First-principles data

crystal; space group; functional; result
CoZn2TeO6; C2/c; r²SCAN+U; "theoretical Eg^dir 1.52 eV; theoretical fundamental gap including spin–orbit effects 1.52 eV"
Ta2Tl2O7; Imma; DFT (r2SCAN); volume per atom 14 Å3/atom
PuTe2; P4/nmm; DFT-PBEsol; resistivity ρ at 300 K 42 uOhm cm
HgSO4·3H2O; Cc; r²SCAN+rVV10 shifted to the HSE06 gap; "refractive index for 589 nm light polarised at an angle of 18° to the a-axis 1.64; index of refraction for b-polarized light (589 nm) 1.65; n (λ = 589 nm, E at 21° to c) 1.66"